At the r2SCAN level, scandium tungstate in P213 shows a bulk modulus of 44 GPa. At the r2SCAN+rVV10 with HSE06 band edges level, the N_S defect in Nb2PS10 in P21212 (multiplicity 4, Wyckoff letter c, fractional position 0.06, 0.62, 0.4) shows a unpaired electrons (charge 0) of 1 and a unpaired electrons (charge -1) of 0.00. At the r2SCAN with HSE06 band edges level, the Cl_O defect in Ca2Hf7O16 in R-3 (Wyckoff position 18f (0.01, 0.29, 0.96), at the chemical potential limit most favorable to the defect) shows a formation energy with Fermi level in mid gap of 0.79 eV. At the r2SCAN level, MgScZr2N in P4/mmm shows a resistivity at 300 K of 24.6 μΩ cm. According to PET-OMat-S (machine-learned potential), MgHCl in P63/mmc (+2.25% biaxial strain in the (11-20) plane) has an energy relative to the unstrained cell of 3.015 meV/atom and a mean in-plane stress, positive in tension of 1.019 GPa. At the r2SCAN level, the (100) surface of TaW7 in P4/mmm (ending in TaW3 over 4 W and, on the other side, ending in 4 W over TaW3) shows a mean surface energy of 3.47 J/m² and a mean tensile surface stress averaged over directions of 4.6 N/m. According to PBEsol, AgInSnO4 in I-4 has a volume of 18.0 Å³/atom. At the r2SCAN level, Co8Sn in I4/mmm shows an elastic constant (C11) of 315 GPa, an elastic constant (C12) of 80.7 GPa, an elastic constant (C13) of 147 GPa, an elastic constant (C33) of 248 GPa, an elastic constant (C44) of 123 GPa and an elastic constant (C66) of 47.4 GPa.